Nb2 Pd1 Se6 (C2/m) was studied in r²SCAN+rVV10, where its E$_{exfol}$ equals 22.99 meV/Å^2.

InGaSn2S5 (Cmc21) was studied in r²SCAN+rVV10, where its E$_{exfol}$ equals 43.2 meV/Å^2, its E$_{exfoliation}$ equals 114 meV/atom and its exfoliation energy E$_{exf}$ with the layer frozen at its bulk geometry equals 56.9 meV/Å^2.

Al1 Si1 Te1 (R$\bar{3}$m) was studied in r²SCAN+rVV10, where its E$_{exfol}$ equals 15.3 meV/Å^2, its E$_{exfoliation}$ equals 35 meV/atom and its monolayer ionization potential equals 5.12 eV.

Within r²SCAN+rVV10, Au1 Ga1 Te2 (Ibam) is found to have an E$_{exfol}$ of 23.0 meV/Å^2, an E$_{exfoliation}$ of 137 meV/atom, a monolayer ionization potential of 5.43 eV and a depth of the monolayer conduction band minimum below the vacuum level of 4.12 eV.

Within r²SCAN+rVV10, Ac1 I1 Te1 (Pmmn) is found to have an E$_{exfol}$ of 12.7 meV/Å^2, an E$_{exfoliation}$ of 67 meV/atom, a monolayer ionization potential of 6.21 eV and a depth of the monolayer conduction band minimum below the vacuum level of 3.49 eV.

Ag1 B1 Se2 (P2$_{1}$) was studied in r²SCAN+rVV10, where its E$_{exfol}$ equals 18.2 meV/Å^2, its E$_{exfoliation}$ equals 71 meV/atom, its monolayer ionization potential equals 5.76 eV and its depth of the monolayer conduction band minimum below the vacuum level equals 4.10 eV.

Within r²SCAN+rVV10, CdGe2Br6 (C2/m) is found to have an E$_{exfol}$ of 12.5 meV/Å^2, an E$_{exfoliation}$ of 57 meV/atom, a monolayer ionization potential of 6.66 eV and a depth of the monolayer conduction band minimum below the vacuum level of 3.70 eV.

Ni2 O5 Zn1 (Pmmn) was studied in r²SCAN+U+rVV10, where its E$_{exfol}$ equals 19.9 meV/Å^2, its E$_{exfoliation}$ equals 49 meV/atom, its exfoliation energy E$_{exf}$ with the layer frozen at its bulk geometry equals 25.0 meV/Å^2, its interlayer binding energy for an energetically more favourable stacking equals 46.9 meV/Å^2 and its single-layer electronic density of states at the Fermi energy equals 0.32 per eV per atom.

Br1 F1 H1 La1 (R$\bar{3}$m) was studied in r²SCAN+rVV10, where its E$_{exfol}$ equals 13.2 meV/Å^2, its E$_{exfoliation}$ equals 23 meV/atom, its monolayer ionization potential equals 7.89 eV and its depth of the monolayer conduction band minimum below the vacuum level equals 3.51 eV.

Within r²SCAN+U+rVV10, Br4 Co1 Mn1 (C2/m) is found to have an E$_{exfol}$ of 13.2 meV/Å^2, an E$_{exfoliation}$ of 55 meV/atom, a monolayer ionization potential of 6.80 eV and a depth of the monolayer conduction band minimum below the vacuum level of 4.50 eV.

Within r²SCAN+rVV10, Ni3 Sr2 (P$\bar{3}$m1) is found to have an E$_{exfol}$ of 54.7 meV/Å^2, an E$_{exfoliation}$ of 156 meV/atom, a single-layer electronic density of states at the Fermi energy of 0.65 per eV per atom, a monolayer work function of 3.07 eV and a net magnetic moment of the monolayer of 1.09 μB per formula unit.

Cd3 Cl8 Ge1 (R$\bar{3}$m) was studied in r²SCAN+rVV10, where its E$_{exfol}$ equals 12.0 meV/Å^2, its E$_{exfoliation}$ equals 51 meV/atom, its monolayer ionization potential equals 7.12 eV and its depth of the monolayer conduction band minimum below the vacuum level equals 3.53 eV.

titanium trisulphide (Cmcm) was studied in r²SCAN+rVV10, where its E$_{exfol}$ equals 19.6 meV/Å^2, its E$_{exfoliation}$ equals 42 meV/atom, its interlayer binding energy for an energetically more favourable stacking equals 22.2 meV/Å^2, its monolayer ionization potential equals 5.59 eV and its depth of the monolayer conduction band minimum below the vacuum level equals 5.07 eV.

Within r²SCAN+rVV10, Nb1 Ni1 Te2 (P2$_{1}$/c) is found to have an E$_{exfol}$ of 24.4 meV/Å^2, an E$_{exfoliation}$ of 76 meV/atom, a single-layer electronic density of states at the Fermi energy of 0.60 per eV per atom, a monolayer work function of 4.58 eV and a layer thickness between outermost atomic planes of 4.62 Å.

Within r²SCAN+rVV10, ordered Bi$_{2}$Se$_{1.5}$S$_{1.5}$ (Pmc2$_{1}$) is found to have an E$_{exfol}$ of 30.3 meV/Å^2, an E$_{exfoliation}$ of 139 meV/atom and an exfoliation energy E$_{exf}$ with the layer frozen at its bulk geometry of 41.6 meV/Å^2.

Within r²SCAN+rVV10, Ba1 I1 Pb1 (R$\bar{3}$m) is found to have an E$_{exfol}$ of 10.5 meV/Å^2, an E$_{exfoliation}$ of 37 meV/atom, a monolayer work function of 4.68 eV, a layer thickness between outermost atomic planes of 9.22 Å and a relaxation strain of the exfoliated layer of -0.4 %.